DFT results

| crystal | space group | method | remark | result |
|---|---|---|---|---|
| orthorhombic LuPd2Si | Pnma, No. 62 | r2SCAN | - | net magnetic moment 0.00 μB/formula unit |
| Pb15Zr16NbO48 | P1 | r2SCAN | the magnetic order is undecided | net magnetic moment 3.00 μB per formula unit |
| Na2SnO2 | P21/c | r²SCAN+rVV10 | - | magnetic moment 0.00 μB per formula unit |
| monoclinic Cs2Cu4ScReTe4Se4 | C2, No. 5 | r2SCAN | - | total magnetic moment 0.00 μB per formula unit |
| tetragonal Cs5I4Cl | P4/mmm, No. 123 | r²SCAN+rVV10 | - | magnetic moment 0.00 μB per formula unit |
| BaCuSi2O6 | I4/mmm | HSE06 | - | net magnetic moment 0.00 μB/formula unit |
| MgCuZn2O4 | I-42m | PBEsol+SOC | another spin order may be lower | magnetic moment 0.99 μB/formula unit |
| trigonal Cu3Nb2S8 | P-3m1, No. 164 | rVV10 | another spin order may be lower | total magnetic moment 2.21 μB per formula unit |
| tetragonal BeP2O6 | I-42d, No. 122 | PBE | - | magnetic moment 0.00 μB per formula unit |
| tetragonal Nb2RuB2 | P4/mnc, No. 128 | PBE | - | total magnetic moment per formula unit 0.00 μB |
| tetragonal Co2NiPd | P4/nmm, No. 129 | PBEsol+SOC | - | magnetic moment per formula unit 4.35 μB |
| orthorhombic Cr2MnPt3Ni2 | Cmmm, No. 65 | LDA | not the ground state | net moment per formula unit 5.96 μB |